MnFe6Ge6 in P6/mmm | DFT-r2SCAN | ⟨q_Bader⟩(Mn) 0.84 e | ⟨q_Bader⟩(Fe) 0.14 e | ⟨q_Bader⟩(Ge) -0.28 e
ScCo2BC in Cmcm | DFT-r2SCAN | ⟨q_Bader⟩(Sc) 1.73 e | ⟨q_Bader⟩(Co) 0.06 e | ⟨q_Bader⟩(B) -0.53 e | ⟨q_Bader⟩(C) -1.32 e